Simulation summary

The S$_\text{i}$ defect in orthorhombic CsLiHgS$_{2}$ (space group Cmme, No. 67) was studied in hybrid DFT (HSE06) (remark: further charges may be stable), where its transition level ε(2+/0) measured from the VBM equals 0.54 eV, its transition level ε(2+/0) measured down from the CBM equals 2.95 eV, its transition level ε(0/2−) measured from the VBM equals 2.80 eV and its transition level ε(0/2−) measured down from the CBM equals 0.69 eV.